DFT results

compound & space group & method & result \\
\hline
F6 Fe1 Ir1 & R-3 & r2SCAN meta-GGA & volume of the unit cell (hexagonal axes, Z = 3) 296.2 Å³ \\
Ge2 O6 Sr1 Zn1 & C2/m & HSE06 hybrid DFT & volume of the unit cell 259.4 Å³; number of formula units Z 2; volume per atom 12.97 Å³ \\
Cd1 Cu1 & Pm-3m & r²SCAN+rVV10 & volume of the unit cell 31.07 Å³; number of atoms in the cell 2 \\
As1 In5 N2 Sb2 & C2 & DFT (PBEsol) & volume of the unit cell 480.8 Å³; number of formula units Z 2 \\
disodium sulfide & P63/mmc & PW91 & volume of the unit cell (6 atoms) 125.7 Å³ \\
Mo3 N4 Ta1 & P-6m2 & r²SCAN+SOC & volume of the unit cell 81.52 Å³; number of atoms in the cell 8 \\
silver tetrachlorogallate & C2/m & PBE+D3(BJ) & volume of the unit cell 276.0 Å³; number of atoms in the cell 12 \\
Cd3 Se1 Te2 & Immm & PET-OMAD-S (machine-learned potential) & volume of the unit cell 306.0 Å³; number of atoms in the cell 12 \\
N1 Na1 Sn1 & P63mc & r²SCANh & volume of the unit cell 103.8 Å³; number of atoms in the cell 6; volume per atom 17.30 Å³ \\
Cd2 Eu1 P1 Sb1 & P3m1 & MACE-MPA-0 (machine-learned potential) & volume of the unit cell 134.1 Å³; number of atoms in the cell 5 \\
Co2 V1 & Immm & DFT (PBEsol) & volume of the unit cell (6 atoms) 65.29 Å³ \\
Lu1 Pd2 Th1 & Amm2 & r2SCAN meta-GGA & volume of the unit cell 181.9 Å³; number of atoms in the cell 8 \\
Cs1 Hg1 Li1 Te2 & Cmme & rev-vdW-DF2 & volume of the unit cell 728.0 Å³; number of atoms in the cell 20 \\
SrCaMnBiO6 & Cm & r2SCAN meta-GGA & volume of the unit cell 256.6 Å³; number of atoms in the cell 20 \\
Hf1 S1 Se1 & P3m1 & SevenNet-l3i5+D3(BJ) (machine-learned potential) & volume of the unit cell 69.03 Å³; number of atoms in the cell 3 \\
UNi4P2 & P42/mnm & r2SCAN meta-GGA & volume of the unit cell 179.9 Å³; number of atoms in the cell 14 \\
Sn5Ge3 & P-43m & GFN1-xTB (tight binding) & volume of the unit cell 236.8 Å³; number of formula units Z 1; volume per atom 29.60 Å³ \\
Al1 Cu2 Ga1 S3 Se1 & P1 & r2SCAN meta-GGA & volume of the unit cell 153.6 Å³; number of formula units Z 1; volume per atom 19.20 Å³ \\
Ag1 Cd1 Na1 Si1 Te4 & I-4 & HSE06 hybrid DFT & volume of the unit cell (Z = 2) 535.1 Å³ \\
Mn1 Nb1 Ni2 & I4/mmm & AM05 & volume of the unit cell 97.85 Å³; number of atoms in the cell 8 \\
Ca1 I6 Li2 Mg1 & R3 & r2SCAN meta-GGA & volume of the unit cell (hexagonal axes) 1020 Å³; number of atoms in the cell 30 \\
MoWSe6 & C2/m & DFT (PBEsol) & volume of the unit cell 686.5 Å³; number of formula units Z 4 \\
ceria (cerium(IV) oxide) & - & r²SCAN0 & volume of the unit cell (12 atoms) 156.5 Å³ \\
2H-niobium disulphide & P63/mmc & r²SCAN+D3(BJ) & volume of the unit cell 114.6 Å³; number of atoms in the cell 6; volume per atom 19.10 Å³ \\